First-principles data

Task: estimate the PBEsol result for SiGe [P-6m2].
Answer: unit cell volume 85.69 Å³ and number of formula units Z 2

Q: What does MACE-MPA-0 (machine-learned potential) give for beta-RuP4?
A: The unit cell volume is 234.1 Å³ and the number of atoms in the cell is 15.

Q: What does r²SCAN give for SrNi2P4 [Fddd]?
A: The unit cell volume (56 atoms) is 933.5 Å³.

Task: estimate the r2SCAN+rVV10 result for BiPbF7 [P-1].
Answer: volume of the unit cell (18 atoms) 273.6 Å³

Task: estimate the vdW-DF3-opt2 result for Y5FeTe4 [I4/m].
Answer: cell volume V 555.3 Å³, number of atoms in the cell 20 and volume per atom 27.76 Å³

Task: estimate the r²SCAN result for CuFe2O2F4 [P4_2/mnm].
Answer: unit cell volume 196.0 Å³ and number of formula units Z 2

Task: estimate the r²SCAN result for kappa-phase Hf9Mo4Co.
Answer: unit cell volume 545.2 Å³ and number of formula units Z 2

Task: estimate the PBEsol result for Fr2Se2S [Cmc2_1].
Answer: unit cell volume (Z = 4) 756.6 Å³

Task: estimate the PET-OMat-S (machine-learned potential) result for Sc3Fe2Co6Ni [R-3m].
Answer: unit cell volume (hexagonal axes, 36 atoms) 480.1 Å³

Task: estimate the r²SCAN result for Cu3Ag2AuSi [R-3m].
Answer: unit cell volume (hexagonal axes) 308.1 Å³ and number of formula units Z 3

Task: estimate the PBEsol result for RuCoAl2 [P4mm].
Answer: cell volume (12 atoms) 147.7 Å³ and volume per atom 12.31 Å³

Task: estimate the r2SCAN+rVV10 result for AlGeTe3 [R-3].
Answer: unit cell volume (hexagonal axes) 885.0 Å³ and number of formula units Z 6

Task: estimate the r²SCAN result for NaBiHf2O6 [P4mm].
Answer: unit cell volume (10 atoms) 138.8 Å³

Task: estimate the r²SCAN result for Cu2Au6In [C2/m].
Answer: conventional cell volume 300.6 Å³ and number of formula units Z 2

Task: estimate the HSEsol result for Mg16Cd7GeTe8Se16 [Pm].
Answer: conventional cell volume 1372 Å³ and number of atoms in the cell 48

Q: What does r²SCAN give for AlAsO4 [Cmcm]?
A: The volume of the unit cell is 251.0 Å³, the number of atoms in the cell is 24 and the volume per atom is 10.46 Å³.

Q: What does HSE06 give for Li2Cu2TiS4 [I-42m]?
A: The unit-cell volume (Z = 2) is 345.8 Å³.

Q: What does vdW-DF3-opt2 give for half-Heusler HoAuPb?
A: The volume of the conventional unit cell is 308.3 Å³ and the number of formula units Z is 4.

Q: What does optPBE-vdW give for Na2OsCl6 [R-3]?
A: The volume of the conventional unit cell (hexagonal axes) is 653.4 Å³ and the number of atoms in the cell is 27.

Q: What does PET-OMat-S (machine-learned potential) give for NiAl [R-3m]?
A: The cell volume (hexagonal axes, 6 atoms) is 75.33 Å³.

Q: What does MACE-MPA-0 (machine-learned potential) give for Ta2NbN3 [Imm2]?
A: The cell volume is 272.5 Å³ and the number of atoms in the cell is 24.

Q: What does HSE06+D3 give for C4H9PO4Te [Pc]?
A: The conventional cell volume (Z = 2) is 454.6 Å³ and the volume per atom is 11.96 Å³.

Q: What does PET-OMat-S (machine-learned potential) give for ordered Sr0.5Ca1.5Zn [P4mm]?
A: The unit cell volume is 193.1 Å³ and the number of atoms in the cell is 6.

Q: What does r2SCAN+rVV10 give for GeOF2 [P2_1/c]?
A: The unit cell volume is 168.8 Å³, the number of formula units Z is 4 and the volume per atom is 10.55 Å³.